Simulation summary

Task: estimate the r²SCAN+D3(BJ) result for V₂TiReS₈ in Amm2 (remark: doubtful: a missing or small moment may come from starting with too little spin, or none).
Answer: energy relative to the Pmm2 order with 57% unlike pairs 11.37 meV/atom